Calculated properties

formula  space group  system  method  remark  result
orthorhombic AlTmB4  Pbam  neutral B vacancy defect, Wyckoff position 4h (0.11, 0.55, 0.5), in the B-rich limit  r²SCAN  -  unrelaxed defect formation energy 3.05 eV
tetragonal HfMg2Sc3  P4/mmm  -  r²SCAN  -  bulk modulus 58 GPa
hexagonal InHfMg  P6_3/mmc  -  r²SCAN  metallic, and in good metals electrons carry most of the heat  B/G 1.41; speed of sound (longitudinal) 4.50 km s⁻¹; transverse sound velocity 2.72 km s⁻¹; average sound speed v_avg 3.00 km s⁻¹; θD 324 K; glass limit of κ_lat 0.72 W m⁻¹ K⁻¹
monoclinic Ag2Ba2Se3  C2/m  -  r2SCAN+rVV10 and r2SCAN  -  ⟨ħω_LO⟩ 20 meV
tetragonal Al2Au7Ag  I4/mmm  -  r²SCAN  metallic, and in good metals electrons carry most of the heat  B/G 6.01; speed of sound (longitudinal) 3.28 km s⁻¹; transverse sound velocity 1.21 km s⁻¹; average sound speed v_avg 1.38 km s⁻¹; θD 156 K; glass limit of κ_lat 0.46 W m⁻¹ K⁻¹
tetragonal Na5BrI4  I4/mmm  -  PBEsol  -  E_f -1.46 eV per atom
orthorhombic UAuNaSe3  Cmcm  -  r2SCAN+rVV10  -  E_f -1.12 eV per atom
tetragonal In6Pd4La  I-42m  -  r²SCAN  -  real part of the dielectric constant at a wavelength of 633 nm -2.9; ε″(633 nm) 27
HfGe2/c-BN(110) metal-semiconductor junction  -  -  r2SCAN with HSE06 band edges  this method failed its lab check  n-SBH 2.57 eV; p-SBH 3.21 eV
amorphous Si61Al23Ge16 oxide  -  -  r2SCAN with HSE06's shift  a learned potential made the glass  calculated band gap energy by the Tauc method 5.399 eV; n at 633 nm 1.532
ZnSeF  C2  -  r²SCAN  -  frequency of the highest phonon mode 529 cm-1; highest longitudinal-optic mode frequency at the Brillouin zone centre 529 cm-1; centroid of the phonon DOS 195 cm-1; equivalent Debye temperature for the first phonon frequency moment 374 K; maximum phonon gap 81 cm-1; zero-point vibrational energy 36.3 meV atom⁻¹
rhombohedral Fe8Ti3Sc  R3m  -  r²SCAN  -  ωp 3.43 eV; Fermi-surface rms average of vF 3.41 ×10⁵ m/s; ρλ 15.3 ×10⁻¹⁶ Ω m²; minimum plasma energy ħω_p 3.34 eV; largest principal value of ωp 3.47 eV; resistivity–mean free path product along the best axis 14.9 ×10⁻¹⁶ Ω m²
MgNiIrSn  I-4m2  -  r²SCAN  -  volume-normalized absorption cross section of a small nanosphere in water (400–700 nm) 19 μm²/μm³; volume-normalized absorption cross section of a small nanosphere in water (700–1350 nm) 5.9 μm²/μm³
tetragonal Fe6Ge2N  P4/mmm  -  r²SCAN  -  Js 0.69 T; spin polarisation at the Fermi level 6 %
tetragonal Pt2CrTa  P4/mmm  -  r²SCAN  -  ωp 4.77 eV; Fermi-surface rms average of vF 3.64 ×10⁵ m/s; ρλ 9.86 ×10⁻¹⁶ Ω m²; minimum plasma energy ħω_p 4.34 eV; largest principal value of ωp 5.52 eV; resistivity–mean free path product along the best axis 8.28 ×10⁻¹⁶ Ω m²
monoclinic Hf2ULi2S6  C2/m  -  r²SCAN  -  magnetic moment per atom 0.00 Bohr magnetons per atom